DFT results

With r2SCAN+D4, we obtain for IrPt (R-3m) a volume of the unit cell (hexagonal axes) of 175.7 Å³ and a number of formula units Z of 6.
Calculations on Hf2Zr2NbN5 (R-3m) with PBEsol yield a volume of the unit cell (hexagonal axes) of 341.5 Å³ and a number of formula units Z of 3.
With PET-OMat-S (machine-learned potential), we obtain for Co2PtRh (Cmmm) a volume of the unit cell of 104.1 Å³, a number of formula units Z of 2 and a volume per atom of 13.01 Å³.
Calculations on CaHg(CO3)2 (R-3) with r2SCAN yield a volume of the unit cell (hexagonal axes, 30 atoms) of 368.4 Å³.
Calculations on La2CH2 (I-4m2) with PBEsol yield a volume of the unit cell (Z = 2) of 251.3 Å³ and a volume per atom of 25.13 Å³.
With r2SCAN+SOC, we obtain for BaRhCu2 (R-3m) a volume of the unit cell (hexagonal axes) of 259.0 Å³ and a number of formula units Z of 3.
Calculations on monoclinic SmNbO4 with LDA yield a volume of the unit cell of 295.7 Å³ and a number of formula units Z of 4.
Calculations on Sn6C5Ge (P3m1) with LDA yield a volume of the unit cell of 201.3 Å³, a number of atoms in the cell of 12 and a volume per atom of 16.78 Å³.
With HSE06, we obtain for Zn4SeTe3 (R3m) a volume of the unit cell (hexagonal axes) of 660.7 Å³ and a number of formula units Z of 3.
With MACE-MPA-0 (machine-learned potential), we obtain for InGaPSb (P3m1) a volume of the unit cell of 114.7 Å³ and a number of formula units Z of 1.
Calculations on Bi4TeS3Se2 (P2/m) with optB88-vdW yield a volume of the unit cell (10 atoms) of 291.1 Å³.
With r2SCAN, we obtain for AlB2-type VB2 (P6/mmm) a volume of the unit cell of 23.26 Å³ and a number of atoms in the cell of 3.
Calculations on B6As2PSb3 (P31m) with PBE yield a volume of the unit cell (Z = 1) of 189.0 Å³.
With r2SCAN, we obtain for ReTc2C (P-6m2) a volume of the unit cell (Z = 1) of 48.56 Å³ and a volume per atom of 12.14 Å³.
Calculations on 2H-WTe2 with r2SCAN+rVV10+SOC yield a volume of the unit cell of 154.1 Å³ and a number of atoms in the cell of 6.
Calculations on Tl2CdSnSe4 (I-42m) with revPBE yield a volume of the unit cell (16 atoms) of 507.7 Å³.